Simulation summary

## Mo₃Sc (space group P4/nmm, no. 129)
GGA-PBEsol results
volume of the conventional unit cell: 136.5 Å³
number of formula units Z: 2
volume per atom: 17.06 Å³

## Zn₁₀PdCo (space group C2/m, no. 12)
r²SCAN results
unit-cell volume (Z = 2): 322.3 Å³

## SnIn₂MgBa (space group Imm2, no. 44)
r²SCAN results
volume of the conventional unit cell (10 atoms): 299.2 Å³
volume per atom: 29.92 Å³

## In₃P₂Sb (space group I4̄m2, no. 119)
rSCAN results
cell volume V (Z = 2): 342.3 Å³

## ScFrTe₂ (space group P6₃/mmc, no. 194)
SG4 results
conventional cell volume: 279.8 Å³
number of formula units Z: 2

## InYTe₃ (space group R3m, no. 160)
r²SCAN+rVV10 results
cell volume (hexagonal axes, Z = 3): 494.9 Å³

## Rb2CaCuF6 (space group P4/mmm)
r²SCAN results
cell volume: 155.4 Å³
number of formula units Z: 1

## VTa₂C₃ (space group Immm, no. 71)
PET-OMAD-S (machine-learned potential) results
unit-cell volume (Z = 2): 123.6 Å³

## In₄Y (space group P2₁/m, no. 11)
rev-vdW-DF2 results
volume of the conventional unit cell: 253.5 Å³
number of formula units Z: 2

## TiMo₂Si₂C₅ (space group P3m1, no. 156)
PET-OMat-S (machine-learned potential) results
cell volume (10 atoms): 120.1 Å³

## L21 AlCo₂Zr
EAM (force field) results
cell volume V: 239.2 Å³
number of atoms in the cell: 16
volume per atom: 14.95 Å³

## MnTlFrF₅ (space group Pmmm, no. 47)
Hartree-Fock results
unit cell volume: 191.1 Å³
number of formula units Z: 1

## PbCa₄S₅ (space group I4/m, no. 87)
r²SCAN+rVV10 results
unit cell volume: 472.2 Å³
number of formula units Z: 2

## Li₃PS₄ (space group I4̄2m, no. 121)
MACE-MPA-0 (machine-learned potential) results
unit-cell volume (16 atoms): 315.7 Å³
volume per atom: 19.73 Å³

## Au₂MgSr (space group Fm3̄m, no. 225)
GGA-PBE results
cell volume (16 atoms): 382.1 Å³
volume per atom: 23.88 Å³

## LiPtAs (space group F-43m)
r²SCAN results
volume of the conventional unit cell (Z = 4): 198.5 Å³

## BaBe2N2 (space group I4/mcm)
r²SCAN results
unit cell volume (Z = 4): 268.8 Å³

## InPd₆Mo (space group P4/mmm, no. 123)
r²SCAN results
volume of the unit cell: 123.4 Å³
number of formula units Z: 1
volume per atom: 15.43 Å³

## Cu₂AgZnLi₁₀ (space group C2, no. 5)
HSE results
unit cell volume: 448.2 Å³
number of formula units Z: 2

## Cs2ZnTiTe4 (space group I-42m)
HSE results
cell volume: 610.0 Å³
number of atoms in the cell: 16

## CdAgZn2 (space group Fm-3m)
PET-OMat-S (machine-learned potential) results
volume of the conventional unit cell (Z = 4): 274.8 Å³

## MgTiRhZn (space group F-43m)
r²SCAN results
unit cell volume: 242.1 Å³
number of atoms in the cell: 16

## Pt₇Pd₂CaSr₂ (space group R3̄m, no. 166)
r²SCAN results
volume of the conventional unit cell (hexagonal axes): 682.6 Å³
number of atoms in the cell: 36

## NbMo3Be3 (space group P-6m2)
r²SCAN+rVV10 results
unit cell volume (Z = 1): 90.72 Å³
volume per atom: 12.96 Å³